We ran r2SCAN meta-GGA on IrGe2 (Pnnm) and found that its density of states at the Fermi level is 0.38 per eV per atom.